With DFT-r2SCAN, we obtain for orthorhombic Ti2NiZn (space group #51) an average net Bader charge per Ti atom of 1.18 e, an average net Bader charge per Ni atom of -1.38 e and an average net Bader charge per Zn atom of -0.99 e.